First-principles data

Mg3PtO2(BO3)2 in C2/m
functional: r²SCAN
electron density of states mass: 17 m_e
effective density of conduction states at 300 K: 1.7e+21 per cm³
distance to the next conduction band: 0.34 eV
hole mass: 2.7 m_e
hole density of states mass: 4.2 m_e
effective density of valence states at 300 K: 2.2e+20 per cm³

K2PuW3O12 in R-3m
functional: r²SCAN
electron density of states mass: 2.5 m_e
effective density of conduction states at 300 K: 9.8e+19 per cm³
distance to the next conduction band of its spin: 0.00 eV
hole mass: 3.5 m_e
hole density of states mass: 3.8 m_e
effective density of valence states at 300 K: 1.9e+20 per cm³

Cs2NaEuBr6 in Fm-3m
functional: r²SCAN+rVV10
electron density of states mass: 6.7 m_e
effective density of conduction states at 300 K: 4.4e+20 per cm³
distance to the next conduction band of its spin: 4.15 eV
hole mass: 2.8 m_e
hole density of states mass: 7.6 m_e
effective density of valence states at 300 K: 5.3e+20 per cm³

C14H13CuN3OS in P-1
functional: r²SCAN+rVV10
electron density of states mass: 7.7 m_e
effective density of conduction states at 300 K: 5.4e+20 per cm³
distance to the next conduction band of its spin: 0.00 eV
distance to the conduction bottom of the other spin: 0.74 eV
hole mass: 4.2 m_e
hole density of states mass: 3.6 m_e

Rb2Pt3Se4 in Fmmm
functional: r²SCAN+rVV10
electron density of states mass: 1.3 m_e
effective density of conduction states at 300 K: 3.9e+19 per cm³
distance to the next conduction band: 0.56 eV
hole mass: 0.73 m_e
hole density of states mass: 0.76 m_e
effective density of valence states at 300 K: 1.7e+19 per cm³

calcium metasilicate in P21/m
functional: r²SCAN
electron density of states mass: 0.50 m_e
effective density of conduction states at 300 K: 8.8e+18 per cm³
distance to the next conduction band: 0.89 eV
hole mass: 5.3 m_e
hole density of states mass: 6.4 m_e
effective density of valence states at 300 K: 4.1e+20 per cm³

Rb2SiBrCl5 in I4mm
functional: r²SCAN+rVV10
electron density of states mass: 0.53 m_e
effective density of conduction states at 300 K: 9.6e+18 per cm³
distance to the next conduction band: 3.18 eV
hole mass: 1.7 m_e
hole density of states mass: 3.8 m_e
effective density of valence states at 300 K: 1.9e+20 per cm³

YbMoO4Cl in P-1
functional: r²SCAN
electron density of states mass: 17 m_e
effective density of conduction states at 300 K: 1.7e+21 per cm³
distance to the next conduction band of its spin: 0.00 eV
distance to the conduction bottom of the other spin: 2.78 eV
hole mass: 2.9 m_e
hole density of states mass: 7.6 m_e

Li2PaCl6 in P42/mnm
functional: r²SCAN
electron density of states mass: 19 m_e
effective density of conduction states at 300 K: 2e+21 per cm³
distance to the next conduction band of its spin: 0.00 eV
distance to the conduction bottom of the other spin: 0.33 eV
hole density of states mass: 26 m_e
effective density of valence states at 300 K: 3.3e+21 per cm³

RaSrMnAmO6 in F-43m
functional: r²SCAN+U
electron density of states mass: 7.4 m_e
effective density of conduction states at 300 K: 5.1e+20 per cm³
distance to the next conduction band of its spin: 0.07 eV
hole mass: 0.44 m_e
hole density of states mass: 2.2 m_e
effective density of valence states at 300 K: 7.9e+19 per cm³

Ba2Mn2PO3F7 in P21/c
functional: r²SCAN+U
electron density of states mass: 0.53 m_e
effective density of conduction states at 300 K: 9.5e+18 per cm³
distance to the next conduction band of its spin: 0.88 eV
hole density of states mass: 28 m_e
effective density of valence states at 300 K: 3.7e+21 per cm³
distance to the next valence band of its spin: 0.00 eV

CaRuF5 in P21/c
functional: r²SCAN
electron density of states mass: 34 m_e
effective density of conduction states at 300 K: 5e+21 per cm³
distance to the next conduction band of its spin: 0.00 eV
hole mass: 8.3 m_e
hole density of states mass: 16 m_e
effective density of valence states at 300 K: 1.6e+21 per cm³